Task: estimate the DFT (r2SCAN) result for orthorhombic Zr3Mo (Cmmm).
Answer: conventional cell volume 331.3 Å³ and number of atoms in the cell 16